At the DFT-r2SCAN level, Ti3Nb2Pd (space group P4/mmm) shows a mean Bader charge (Ti) of 0.95 e, a mean Bader charge (Nb) of -0.69 e and a mean Bader charge (Pd) of -1.47 e.

According to DFT-r2SCAN, Tb2NpN4 (space group Pbam) has a net moment without 4f moments of 0.00 μB per formula unit.

According to HSE06 + SOC, the interface of In0.0625Al0.1875Ga0.75N with InxGa1−xN (x = 0.1875) grown on GaN(0001) (remark: this method failed a lab check: barrier for holes) has a hole barrier from the first layer into the second of -0.331 eV.

Experiment gives CdSe (phase not stated) a refractive index of 2.45 (wavelength 1-8 um). According to DFT-r2SCAN, cubic cadmium(II) selenide (space group F-43m) has a powder d of 29.5 pm/V, a largest d with pump and harmonic polarised alike of 40.3 pm/V, a refractive index of 2.556 and a Miller ratio of 0.174 pm/V.